Task: estimate the DFT (r2SCAN) result for anatase titanium dioxide.
Answer: unit cell volume (Z = 4) 136.7 Å³

Task: estimate the r²SCAN+rVV10 result for BiOS (P-1).
Answer: unit cell volume (Z = 16) 950.4 Å³

Q: What does DFT (r2SCAN) give for iron platinum (FePt) (Pm-3m) (remark: not the ground state)?
A: The unit cell volume (Z = 1) is 28.36 Å³.

Q: What does DFT (PBEsol) give for CuNbNi6 (Cmmm)?
A: The unit cell volume (16 atoms) is 180.5 Å³ and the volume per atom is 11.28 Å³.

Task: estimate the DFT (PBEsol) result for Ba2HfO6Zr (P4/mmm).
Answer: unit cell volume 145.3 Å³ and number of formula units Z 1

Task: estimate the DFT (PBEsol) result for copper gallium telluride (CuGaTe2) (R-3m).
Answer: unit cell volume (hexagonal axes) 269.5 Å³, number of atoms in the cell 12 and volume per atom 22.46 Å³

Q: What does r²SCAN+U give for CaAgCoF6 (Cc)?
A: The unit cell volume (Z = 4) is 514.4 Å³ and the volume per atom is 14.29 Å³.

Task: estimate the DFT (PBE) result for MgCo7O8 (P3m1) (remark: not the ground state).
Answer: unit cell volume (Z = 1) 189.2 Å³

Task: estimate the r²SCAN+rVV10 result for KSe6Zr2 (Immm).
Answer: unit cell volume (18 atoms) 446.0 Å³

Q: What does DFT (r2SCAN) give for Hf4WIn3 (P4/mmm)?
A: The unit cell volume (8 atoms) is 167.3 Å³.

Q: What does PET-OMat-S (machine-learned potential) give for Al2Ga3InN6 (P31m)?
A: The unit cell volume (12 atoms) is 143.6 Å³.

Q: What does DFT-LDA give for GeIn2Te (I-42d)?
A: The unit cell volume is 497.9 Å³ and the number of formula units Z is 4.

Task: estimate the AM05 result for GeS4Sr2 (P2_1/m).
Answer: unit cell volume (14 atoms) 352.6 Å³

Q: What does r²SCAN+U give for Ca2CdWO6 (P-31c)?
A: The unit cell volume (Z = 2) is 281.4 Å³.

Task: estimate the DFT (r2SCAN) result for Nb48Si15As (P1).
Answer: unit cell volume (Z = 1) 1091 Å³

Task: estimate the rVV10 result for α-tin monosulfide.
Answer: unit cell volume (Z = 4) 207.7 Å³ and volume per atom 25.96 Å³

Q: What does r²SCAN+U give for O3TiZr2 (P-62m)?
A: The unit cell volume is 73.14 Å³, the number of formula units Z is 1 and the volume per atom is 12.19 Å³.

Q: What does DFT (r2SCAN) give for CVW (I-4m2)?
A: The unit cell volume (12 atoms) is 141.4 Å³ and the volume per atom is 11.79 Å³.

Q: What does DFT (PBEsol) give for Ba2GeSi3 (C222_1)?
A: The unit cell volume is 613.1 Å³ and the number of formula units Z is 4.

Task: estimate the DFT (r2SCAN) result for Hg2Pb4Se5Te (P-3m1).
Answer: unit cell volume 338.4 Å³, number of formula units Z 1 and volume per atom 28.20 Å³

Task: estimate the DFT (PBEsol) result for LiSnSr (P6_3/mmc).
Answer: unit cell volume 327.9 Å³ and number of atoms in the cell 12

Q: What does OFR2 give for Al3GaN2P2 (P3m1)?
A: The unit cell volume is 122.2 Å³, the number of formula units Z is 1 and the volume per atom is 15.28 Å³.

Task: estimate the DFT (r2SCAN) result for Cd2Hg2S5Zn (R3m).
Answer: unit cell volume (hexagonal axes) 732.9 Å³, number of formula units Z 3 and volume per atom 24.43 Å³

Q: What does DFT (r2SCAN) give for Ga4In3N7 (R3m)?
A: The unit cell volume (hexagonal axes) is 552.1 Å³, the number of formula units Z is 3 and the volume per atom is 13.15 Å³.

Task: estimate the hybrid DFT (HSE06) result for Lu3P2Se (Immm).
Answer: unit cell volume (Z = 2) 258.5 Å³

Task: estimate the DFT (PBEsol) result for TaNi2AlGe2 (I4mm).
Answer: unit cell volume 322.6 Å³ and number of formula units Z 4

Task: estimate the DFT-LDA result for Ba2NbSnO6 (P4/mmm).
Answer: unit cell volume (Z = 1) 139.0 Å³ and volume per atom 13.90 Å³

Task: estimate the MS0 result for AgHg2InSe4 (I-42m).
Answer: unit cell volume (Z = 2) 457.6 Å³

Task: estimate the DFT (r2SCAN) result for AlLiPt2 (P2_1).
Answer: unit cell volume 111.5 Å³ and number of formula units Z 2

Q: What does PET-OMAD-S (machine-learned potential) give for Al5Cu4Rh (C2/m)?
A: The unit cell volume (20 atoms) is 275.9 Å³.

Q: What does hybrid DFT (HSE06) give for ZrRuCoGa (F-43m)?
A: The unit cell volume is 230.3 Å³ and the number of formula units Z is 4.

Task: estimate the r²SCAN+rVV10 result for Pb2TiFeO6 (P4/mmm).
Answer: unit cell volume 117.5 Å³, number of formula units Z 1 and volume per atom 11.75 Å³